Formula; Symmetry; Method; Result
PdNi3Si4; #38; PBEsol; "unit cell volume (Z = 2) 192.0 Å³; volume per atom 12.00 Å³"
Ac2AlInTe4; #6; r²SCAN+SOC; "unit cell volume 265.0 Å³; number of formula units Z 1"
Sr7W4O19; #12; HSE06; unit cell volume (Z = 2) 795.6 Å³
PNbC2; #186; PBE+D3(BJ); unit cell volume (8 atoms) 91.47 Å³
LaAu2BiS4; P2/m; PBEsol; "unit cell volume (Z = 1) 174.8 Å³; volume per atom 21.85 Å³"
Nb5N6; #193; MACE-MPA-0 (machine-learned potential); "unit cell volume (Z = 2) 248.7 Å³; volume per atom 11.31 Å³"
ZnCr2Te4; Fd-3m; r²SCAN; unit cell volume (Z = 8) 1484 Å³
arsenic pentaselenide; #43; r²SCAN; "unit cell volume 2149 Å³; number of atoms in the cell 56; volume per atom 38.38 Å³"
niobium(III) oxide; #148; r²SCAN; "unit cell volume (hexagonal axes) 819.0 Å³; number of atoms in the cell 60"
SeO2; P41212; r²SCAN+D3(BJ); "unit cell volume 166.3 Å³; number of formula units Z 4"
Mo5Ge3; I4/mcm; PET-OMAD-S (machine-learned potential); "unit cell volume (Z = 4) 472.6 Å³; volume per atom 14.77 Å³"
SiTeS; #14; r²SCAN+rVV10; unit cell volume (Z = 4) 338.4 Å³
BiCu2O4; #10; r²SCAN+U; "unit cell volume 98.56 Å³; number of formula units Z 1"
La5Sc3; #65; r²SCAN; "unit cell volume 514.1 Å³; number of formula units Z 2"
Ca2MgSbO6; #14; r²SCAN; "unit cell volume 239.2 Å³; number of atoms in the cell 20"
BC8 tin; -; GFN1-xTB (tight binding); "unit cell volume 479.7 Å³; number of atoms in the cell 16"